r2SCAN gives Pb3TiO5 (P21) (remark: signs depend on the cell's orientation) an ionic contribution to the Pockels coefficient r43 of -2.17 pm/V, an ionic contribution to the Pockels coefficient r32 of -2.05 pm/V, an ionic contribution to the Pockels coefficient r22 of 0.84 pm/V, an ionic contribution to the Pockels coefficient r41 of -1.05 pm/V, an ionic contribution to the Pockels coefficient r63 of -0.13 pm/V and an ionic contribution to the Pockels coefficient r12 of 0.27 pm/V. r²SCAN+rVV10 with HSE06 band edges predicts that a selenium monovacancy (V_{Se}) in C15H15NSe2 (P-1) (2i site at (0.29, 0.69, 0.33), in equilibrium with the host's decomposition products) has a defect formation energy of the 0 charge state for EF at the valence band edge of 0.12 eV, a defect formation energy of the -1 charge state for EF at the valence band edge of 4.42 eV and a defect formation energy of the -2 charge state for EF at the valence band edge of 8.16 eV. r2SCAN predicts that Y3Ir5B2 (P4/mbm) has a ρ × λ (worst axis) of 42.0 ×10⁻¹⁶ Ω m². evGW0@r²SCAN predicts that Sr2HgAsSb (Cmc21) (+0.5% biaxial strain in the (001) plane) has a calculated minimum direct energy gap of 0.335 eV. r2SCAN predicts that Mg4Pd5Zn (P4/mmm) has a ħω_p (intraband, unscreened) of 6.60 eV, a lowest principal unscreened plasma frequency of 6.23 eV, an energy of the lowest-lying plasmon of 13.58 eV, a negative of the ratio of the real to the imaginary part of the permittivity at 633 nm of 0.91, a solar absorptivity of the opaque material of 28 % and a daylight transmittance of a 10 nm film of 40 %. r²SCAN with HSE06 band edges gives a titanium substitutional on tantalum (Ti_{Ta}) in M-type HoTaO4 (in the growth environment that most promotes this defect) a defect formation energy of the +1 charge state for EF at the valence band edge of 0.91 eV, a defect formation energy of the 0 charge state for EF at the valence band edge of 1.52 eV, a defect formation energy of the -1 charge state for EF at the valence band edge of 2.63 eV and a defect formation energy of the -2 charge state for EF at the valence band edge of 7.81 eV. r2SCAN gives LuOs3B2 (P6/mmm) a bulk modulus B of 280 GPa. r2SCAN predicts that Sr3CuGa3 (C2/m) has a Sr 4d projected DOS at the Fermi level (states/eV per Sr atom) of 0.55, a Cu 3d projected DOS at the Fermi level (states/eV per Cu atom) of 0.12, a Ga 4s projected DOS at the Fermi level (states/eV per Ga atom) of 0.033 and a Ga 4p projected DOS at the Fermi level (states/eV per Ga atom) of 0.81.